{"formula": "Li2TiTeO6", "sg": "R-3", "xc": "r²SCAN", "unit-cell volume (hexagonal axes, Z = 6) [Å³]": 642.6}
{"formula": "trigonal NOP", "sg": "P32", "xc": "PBEsol", "unit-cell volume (Z = 3) [Å³]": 101.5}
{"formula": "tetragonal NbPt", "sg": "P4/mmm", "xc": "HSE06", "unit-cell volume [Å³]": 31.92, "number of atoms in the cell": 2}
{"formula": "monoclinic Ge4Ti3Zr2", "sg": "P21/c", "xc": "r²SCAN", "unit-cell volume [Å³]": 307.1, "number of formula units Z": 2, "volume per atom [Å³]": 17.06}